Sr4Au2N (I4/mmm); MACE-MPA-0 (machine-learned potential); volume of the conventional unit cell 423.2 Å³; number of formula units Z 2
tetragonal europium orthoniobate; r2SCAN meta-GGA; volume of the conventional unit cell 308.9 Å³; number of formula units Z 4
NbS4 (C2); HSEsol; volume of the conventional unit cell (40 atoms) 1005 Å³; volume per atom 25.13 Å³
Ag (Fm-3m); MACE-MPA-0 (machine-learned potential); volume of the conventional unit cell 72.07 Å³; number of atoms in the cell 4
Bi2Pb2Ca (P-3m1); PET-OMAD-S (machine-learned potential); volume of the conventional unit cell (5 atoms) 172.8 Å³; volume per atom 34.55 Å³
RhF3 (Pnma); r2SCAN meta-GGA; volume of the conventional unit cell 193.4 Å³; number of formula units Z 4
Al2YScN4 (R3m); PET-OMat-S (machine-learned potential); volume of the conventional unit cell (hexagonal axes) 258.1 Å³; number of formula units Z 3; volume per atom 10.75 Å³
CsCl-type FeV; DFT (PBE); volume of the conventional unit cell 24.06 Å³; number of formula units Z 1
CuRu4Sc5 (P4/mmm); r2SCAN meta-GGA; volume of the conventional unit cell 164.3 Å³; number of formula units Z 1; volume per atom 16.43 Å³
RuRe3Mo4Zr4 (P3m1); r2SCAN meta-GGA; volume of the conventional unit cell 212.4 Å³; number of atoms in the cell 12
Cu3RbSe2 (C2); r2SCAN+rVV10; volume of the conventional unit cell 481.9 Å³; number of atoms in the cell 24
InAu2LaO4 (P-3m1); SevenNet-0 (machine-learned potential); volume of the conventional unit cell 141.9 Å³; number of formula units Z 1; volume per atom 17.74 Å³
CuPd3Fe (C2/m); DFT (PBEsol); volume of the conventional unit cell 268.2 Å³; number of formula units Z 4; volume per atom 13.41 Å³
ordered Ge2.5Si0.5N4 (R-3m); PET-OMat-S (machine-learned potential); volume of the conventional unit cell (hexagonal axes, 42 atoms) 416.2 Å³
cesium fluoride (P63/mmc); r2SCAN meta-GGA; volume of the conventional unit cell 215.5 Å³; number of atoms in the cell 8
Zn3Cd2STe4 (R3m); PET-MAD-S 1.6 (machine-learned potential); volume of the conventional unit cell (hexagonal axes) 874.7 Å³; number of formula units Z 3